compound & symmetry & system & theory & remark & result \\
\hline
NiSnIn & Imma & - & SevenNet-0 (machine-learned potential) & - & lowest zone-centre optic mode frequency (negative when imaginary) -69.47 cm^-1 \\
C13H14BClN4O4 & P-1 & - & r2SCAN+rVV10 & - & magnitude of C$_Q$(Cl) 67.9 MHz; highest NQR transition frequency for Cl 34.1 MHz \\
Ca$_2$Cu(AsO$_4$)$_2$·2H$_2$O & P2$_1$/c, no. 14 & - & r2SCAN+U & - & Weiss temperature 0.73 K \\
Sr$_5$Mo$_2$N$_7$ & P$\bar{1}$, no. 2 & - & r2SCAN & - & static dielectric constant κ 14.4 \\
Sc$_2$InN$_3$ & P4/nmm, no. 129 & - & r2SCAN & - & magnetization M 0.00 μB/atom \\
PaTe & Cmcm, no. 63 & - & vdW-DF-cx & - & magnetization M 0.00 μB/atom \\
In$_{0.9375}$Ga$_{0.0625}$As$_{0.6875}$Sb$_{0.3125}$–AlSb heterointerface, strained to GaSb (001) & - & - & HSE06 with spin–orbit coupling & a layer has next to no gap & conduction band offset (AlSb relative to In$_{0.9375}$Ga$_{0.0625}$As$_{0.6875}$Sb$_{0.3125}$) 1.30 eV; valence band offset (In$_{0.9375}$Ga$_{0.0625}$As$_{0.6875}$Sb$_{0.3125}$ relative to AlSb) 0.135 eV; theoretical bandgap of In$_{0.9375}$Ga$_{0.0625}$As$_{0.6875}$Sb$_{0.3125}$ 0.0250 eV; theoretical bandgap of AlSb 1.46 eV \\
SbOF$_3$ & P$\bar{1}$, no. 2 & T = 300 K & r2SCAN+rVV10 & - & median phonon mean free path for heat conduction 19 nm; median group speed of heat-conducting phonon modes 1.8 km/s; median τ of heat-carrying phonons 10 ps \\
Immm CsS(011) on Pnma CaSc2O4(001) & - & - & r2SCAN+rVV10 with HSE06 band edges & - & valence band offset (CsS relative to CaSc$_2$O$_4$) 1.90 eV; conduction band offset (CsS relative to CaSc$_2$O$_4$) -0.59 eV \\
CuSc2Se4 & Fd-3m & - & r2SCAN+rVV10 & without scattering by electrons; metallic, and in good metals electrons carry most of the heat; the lattice part leaves out scattering by electrons, so may be too high & lattice thermal conductivity along the a axis at 300 K from the Boltzmann transport equation with r2SCAN 5.55 W m⁻¹ K⁻¹; κ$_{lat}$,b (300 K, BTE, r2SCAN) 5.55 W m⁻¹ K⁻¹; lattice thermal conductivity κ$_L$ in the c direction at 300 K from the phonon BTE with the r2SCAN functional 5.55 W m⁻¹ K⁻¹; directionally averaged lattice thermal conductivity κ$_l$ at 300 K for a monoisotopic composition (Peierls–Boltzmann equation, r2SCAN) 5.63 W m⁻¹ K⁻¹; max. principal κ$_L$ (300 K, BTE, r2SCAN) 5.55 W m⁻¹ K⁻¹ \\
FeZn$_3$ & P4/mmm, no. 123 & - & r2SCAN & - & μ$_{0M}$ 0.58 T; Fermi-level spin polarization -26 % \\
TaAsO$_5$ & P4/nmm, no. 129 & - & PBEsol & - & conduction-band effective mass 0.79 mₑ \\
Sr5PbBr12 & C2/m & - & r2SCAN+rVV10 & - & atomic volume 36.1 Å^3/atom \\
FrAcPo2 & R-3m & - & r2SCAN with spin–orbit coupling & - & r2SCAN+SOC band gap 1.24 eV \\
amorphous Ta2O5 & - & Yb on Ta's site & HSE06 & this method missed its lab check; a learned potential made the glass & std. dev. over sites, vertical level vs. VBM, -1 → -2 0.21 eV; std. dev. over sites, vertical level vs. VBM, -3 → -2 0.30 eV \\
H$_8$As$_2$ClF & F$\bar{4}$3m, no. 216 & - & r2SCAN+D3(BJ) & doubtful: it includes the strain energy of another functional's geometry & E$_f$ -0.21 eV atom⁻¹ \\
wurtzite CdSe & P6$_3$mc, no. 186 & - & r2SCAN+rVV10 & - & magnetization M 0.00 μB/atom \\
Cs$_4$HSeCl & I4mm, no. 107 & - & r2SCAN with spin–orbit coupling & - & hole-band spin splitting 0.00 meV; conduction-band spin splitting 0.00 meV \\
Ge–In$_x$Ga$_{1-x}$P (x = 0.4375) heterointerface, strained to Zn$_{0.5625}$Cd$_{0.4375}$S (110) & - & - & HSE06 with spin–orbit coupling & - & valence band offset (Ge relative to In$_{0.4375}$Ga$_{0.5625}$P) 1.04 eV; theoretical bandgap of Ge 0.633 eV; theoretical bandgap of In$_{0.4375}$Ga$_{0.5625}$P 2.04 eV \\
RbNbS$_2$ & P6$_3$/mmc, no. 194 & wavelength: 850, thickness: 1500, diameter: 20, bias: 2, gap: HSE06, bands: hse06 & HSE06, with r2SCAN's spin-orbit correction & - & theoretical photodiode band gap 1.01 eV \\
Sr$_2$ScHO$_3$ & P4/nmm, no. 129 & - & r2SCAN & - & E above hull 0.0 meV atom⁻¹; atomization energy per atom 5.46 eV atom⁻¹; density ρ 4.19 g cm⁻³ \\
Ga$_4$Se$_3$S & P6$_3$mc, no. 186 & under 1.5 GPa pressure & r2SCAN+D3(BJ) & - & theoretical E$_{gap}$ 1.38 eV \\
CsCdUTe$_3$ & Cmcm, no. 63 & - & r2SCAN+rVV10 & - & m(U) 2.84 Bohr magnetons \\
TlV$_3$O$_6$(SeO$_3$)$_2$ & P6$_3$, no. 173 & - & HSE06 & - & theoretical E$_{gap}$ 3.95 eV \\